Computed values

We ran r2SCAN+rVV10 on RbIn2NbSe6 (rubidium indium niobium selenide) (space group P1, No. 1) and found that its crystal density is 4.75 g cm⁻³, its energy relative to competing phases is 90 meV/atom and its cohesive energy is 3.75 eV atom⁻¹.
We ran RPBE on TaVN (tantalum vanadium nitride) (space group P3m1, No. 156) and found that its electronic density of states near the Fermi level (within about 0.2 eV) is 0.508 states/eV per atom and its mean Fermi speed is 4.430 10⁵ m/s.
We ran r²SCAN on KPH2 (space group P21/m) and found that its crystal density is 1.48 g cm⁻³, its energy relative to competing phases is -49 meV/atom and its cohesive energy is 2.58 eV atom⁻¹.
We ran HSE06 on As2P2S4 (space group C2/c) and found that its theoretical minimum direct band gap is 2.92 eV.